DFT results

- monoclinic Zr18Mo8B3 in C2/m: PBEsol magnetic moment per atom 0.00 Bohr magnetons per atom
- orthorhombic MnSb3 in Pnma: r2SCAN mean Bader atomic volume of manganese 14.4 Å3, mean Bader atomic volume of antimony 32.1 Å3
- Pnna tin tungstate (110) with a Pm-3m Ca3SnO(110) overlayer: r2SCAN+rVV10 W_sep 1.58 J/m², d_min (film–substrate) 2.26 angstrom
- TeAsI in P3m1: HSE06+D3 lattice constant a 4.023 angstrom, unit-cell edge length c 6.796 angstrom, mass per unit volume 5.744 g cm⁻³, average nearest-neighbor distance 2.857 angstrom